Calculated properties

At the DFT (PBEsol) level, Sn5Se3Te2 (space group C2/m) shows a lowest optical phonon at the zone centre (negative if imaginary) of 24.07 cm⁻¹.

At the r2SCAN+rVV10 level, Nb3Te4 (space group P63/m, hexagonal) (absolute temperature 600 K) shows a cubic forces at classical thermal displacements percent of harmonic of 23, a four phonon percent of heat carrying phonons scattering of 5 and a tunnelling percent of conductivity of 9.

According to r2SCAN meta-GGA, Y3NiIn3Si2 (space group P-62m, hexagonal) has a unscreened plasma energy of free electrons of 3.27 eV, a least unscreened plasma energy over polarisations of 2.87 eV, a lowest plasmon of 13.82 eV, a sunlight absorbed by an opaque piece of 48 %, a daylight through a 10 nm film of 20 % and a width of hyperbolic range of 0.00 eV.

At the r2SCAN+rVV10 shifted to the HSE06 gap level, RbBeBr3 (space group C2/m, monoclinic) shows an onset of direct absorption at 1 per μm of 6.12 eV, a calculated onset above band gap of 0.15 eV, an onset of direct absorption at 10 per μm of 6.82 eV, a direct absorption at 589 nm of 0.00 per μm and an efficiency of an ideal solar cell 0.5 μm thick by direct absorption of 0.0 %.

At the r2SCAN+U level, Sr6Fe5O15 (space group P1, triclinic) shows a mean Bader charge (Sr) of 1.63 e, a mean Bader charge (Fe) of 1.85 e and a mean Bader charge (O) of -1.27 e.

At the r2SCAN meta-GGA level, GaIrSe3 (space group Pnma) shows a distance to the next valence band of 0.14 eV.

At the r2SCAN meta-GGA level, Li3CmBi2 (space group P-3m1, trigonal) shows a permittivity at 633 nm (ε1) of 13 and a permittivity at 633 nm (ε2) of 14.

According to r2SCAN+U, MnCrSnO6 (space group P42nm) has an electron effective mass of 16.00 m_e.

At the r2SCAN with spin–orbit coupling level, CsLiY2O4 (space group Cmcm, orthorhombic) shows a valence spin splitting of 0.00 meV, a valence spin splitting coefficient α of 0.00 eV Å, a conduction spin splitting of 0.00 meV and a conduction spin splitting coefficient α of 0.00 eV Å.

According to r2SCAN meta-GGA, monoclinic WO3 (space group P21/c) has an electrons per atom (filled shells, W 5d) of 3.0, a band centre from the valence band top (filled shells, W 5d) of -4.30 eV, an electrons per atom (filled shells, O 2p) of 4.8 and a band centre from the valence band top (filled shells, O 2p) of -2.64 eV.

According to r2SCAN+rVV10, C4H5N3O2 (space group P1, triclinic) (+3% axial strain along [100] at fixed cross-section) (remark: doubtful) has an electron effective mass of 2.60 m_e.

According to DFT (PBEsol), NiIr7 (space group Fm-3m, cubic) has a resistivity at 300 K of 9 μΩ cm.

According to HSE06 hybrid DFT, CaCuAgIn (space group F-43m, cubic) has a lowest optical phonon at the zone centre (negative if imaginary) of 66.30 cm⁻¹.

At the DFT-LDA level, CsKTeSe (space group P3m1, trigonal) (under uniaxial strain of -1.2% in the [11-20] direction) shows an energy relative to the unstrained cell of 0.306 meV/atom and a uniaxial stress, positive in tension of -0.184 GPa.

According to r2SCAN meta-GGA, La2Fe5Si4 (space group Fmmm, orthorhombic) has a log moment slope with log volume of 0.96 and a hydrostatic bulk modulus of 101 GPa.

According to rev-vdW-DF2, TiW2O8 (space group P-3m1, trigonal) (at the lattice parameters of ZrW2O8) has an electron effective mass of 0.97 m_e.